rhombohedral IrMn3Zr2 [R-3m, no. 166] | r2SCAN | density: 9.14 g/cm³ | energy above competing phases: -28 meV/atom | cohesive energy: 5.17 eV/atom | states at Fermi level: 0.80 per eV per atom
orthorhombic Y5Ge2Sb2 [Cmce, no. 64] | r2SCAN+rVV10 | calculated band gap with spin-orbit coupling: 0.00 eV
Lu2O2(O2) [P21/c], temperature: 300 | HSE06 | lattice thermal conductivity along c at 300 K by the Boltzmann equation in HSE06: 10.38 W/(m K)
rhombohedral Fe2Y5B6 [R-3m, no. 166] | r2SCAN | mean Bader charge (Y): 1.16 e | mean Bader charge (Fe): -0.88 e | mean Bader charge (B): -0.65 e